DFT results

ZnInAlO4 (space group Cmcm), F on O's site, site 8f at 0 0.24 0.52 / HSE / ε(+/0) − E$_v$ 3.30 eV / donor ionization energy (+/0) 0.03 eV
cubic ordered Ge$_{0.125}$Si$_{0.875}$ (space group #215), As substituting for Ge / r2SCAN with HSE06 band edges / ε(+/0) − E$_v$ 0.94 eV / donor ionization energy (+/0) 0.03 eV
Li2W2O7 (space group P-1), interstitial O / r2SCAN with HSE06 band edges / ε(2+/+) − E$_v$ 1.20 eV / E$_c$ − ε(2+/+) 3.91 eV / ε(+/0) − E$_v$ 1.62 eV / donor ionization energy (+/0) 3.49 eV / ε(0/2-) − E$_v$ 3.00 eV / E$_c$ − ε(0/2-) 2.11 eV
CaSi2O5 (space group P-1), Li on Ca's site, site 2i at 0.11 0.53 0.21 / r2SCAN with HSE06 band edges (remark: further charges may be stable) / acceptor ionization energy (0/-) 1.58 eV / E$_c$ − ε(0/-) 5.35 eV
monoclinic LaV$_3$O$_9$ (space group #11), O vacancy defect, site 2e at 0.07 0.25 0.35 / r2SCAN with HSE06 band edges (remark: further charges may be stable) / ε(2+/+) − E$_v$ 2.49 eV / E$_c$ − ε(2+/+) 1.72 eV / ε(+/0) − E$_v$ 3.56 eV / donor ionization energy (+/0) 0.64 eV
chalcopyrite BeGeN$_2$, antisite N on the Ge sublattice / HSE / ε(+/0) − E$_v$ 2.20 eV / donor ionization energy (+/0) 2.26 eV / acceptor ionization energy (0/-) 3.16 eV / E$_c$ − ε(0/-) 1.30 eV / ε(-/2-) − E$_v$ 3.58 eV / E$_c$ − ε(-/2-) 0.88 eV
monoclinic Cs$_3$Pr$_2$PmS$_6$ (space group #12), F substituting for S, site 4i at 0.23 0 0.69 / r2SCAN+rVV10 with HSE06 band edges (remark: 4f levels left out) / ε(+/0) − E$_v$ 2.96 eV / donor ionization energy (+/0) 0.04 eV
monoclinic InGaZnO$_4$ (space group #10), Al–vacancy defect pair (Al$_{\mathrm{Ga}}$–Vac$_{\mathrm{Ga}}$), an ordered alloy / r²SCAN (remark: Al_Ga–v_Ga can rearrange into a lower defect) / ε(2-/3-) − E$_v$ 0.98 eV
Ti3Sn7O20 (space group Cmmm), interstitial O / HSE (remark: further charges may be stable) / ε(0/2-) − E$_v$ 2.72 eV / E$_c$ − ε(0/2-) 0.99 eV
glassy ZnSnO (atomic ratio Zn:Sn:O = 20:20:60), H substituting for O, mean over sites / HSE (remark: this method failed its lab check; a learned potential made the glass; only 2 of 6 sites gave a value) / ε(+/0) − E$_v$ 3.04 eV / donor ionization energy (+/0) -0.62 eV / acceptor ionization energy (0/-) 2.08 eV / E$_c$ − ε(0/-) 0.34 eV
tetragonal LiBeP (space group #129), Mg substituting for Li / HSE / ε(+/0) − E$_v$ 1.75 eV / donor ionization energy (+/0) 0.02 eV
sphalerite-type CdTe, Y substituting for Cd / DD-RSH-CAM (remark: further charges may be stable) / ε(+/0) − E$_v$ 1.96 eV / donor ionization energy (+/0) 0.01 eV